| Formula | Space group | Case | expt. | Method | Result |
|---|---|---|---|---|---|
| RhPtO2 | R-3m | - | - | PBEsol+DMFT | γ 1.096 mJ/(mol K²) |
| cubic diberyllium carbide (Be2C) | Fm-3m, cubic | - | standard entropy = 3.9 cal/(mol K) (298 K) | r²SCAN | vibrational entropy S_vib at T = 50 K 0.0 J/(mol K); vibrational entropy S_vib at T = 100 K 0.9 J/(mol K); vibrational entropy S_vib at T = 200 K 7.5 J/(mol K); vibrational entropy S_vib at T = 298 K 18.9 J/(mol K); vibrational entropy S_vib at T = 600 K 54.6 J/(mol K); vibrational entropy S_vib at T = 1000 K 88.5 J/(mol K) |
| monoclinic O6V2Yb | C2/m, monoclinic | - | - | r2SCAN+U | N(EF) 0.42 per eV per atom; band value of the electronic specific heat coefficient 8.91 mJ/(mol K²); density 5.77 g/cm³ |
| triclinic CuF12Ta2 | P-1, triclinic | - | - | r2SCAN+rVV10 | vibrational entropy S_vib at T = 50 K 46 J/(mol K); vibrational entropy S_vib at T = 100 K 129 J/(mol K); vibrational entropy S_vib at T = 200 K 278 J/(mol K); vibrational entropy S_vib at T = 298 K 390 J/(mol K); vibrational entropy S_vib at T = 600 K 622 J/(mol K); vibrational entropy S_vib at T = 1000 K 807 J/(mol K) |
| orthorhombic BrClSn | Pnma, orthorhombic | - | - | r2SCAN+rVV10 | vibrational entropy S_vib at T = 50 K 27.9 J/(mol K); vibrational entropy S_vib at T = 100 K 62.7 J/(mol K); vibrational entropy S_vib at T = 200 K 108.6 J/(mol K); vibrational entropy S_vib at T = 298 K 137.4 J/(mol K); vibrational entropy S_vib at T = 600 K 189.0 J/(mol K); vibrational entropy S_vib at T = 1000 K 226.8 J/(mol K) |
| NNi6Zn2 | - | film with its surfaces parallel to the (111) planes, about 12 Å thick, orientation given in the ordered crystal's axes, with cobalt in place of the outermost nickel | - | PBEsol+DMFT | γ 86.040 mJ/(mol K²) |
| CoNiRh2 | P4/mmm | - | - | r²SCAN | E_hull 16 meV per atom; cohesive energy Ec 5.06 eV atom⁻¹; N(EF) 0.78 per eV per atom; band value of the electronic specific heat coefficient 7.32 mJ/(mol K²); density 10.66 g/cm³ |
| orthorhombic B4PtV3 | Pmmm, orthorhombic | +1.5% biaxial strain parallel to (001) | - | PBEsol+DMFT | γ 21.200 mJ/(mol K²) |